First-principles data

r2SCAN predicts that Na2CsBN2 (I4/mmm, #139) has a ΔE_f of -0.64 eV/atom.

r2SCAN+U predicts that NiCuKF6 (P42/mmc, #131) has a calculated density of 3.92 g/cc and a decomposition energy (negative if stable) of 10 meV per atom.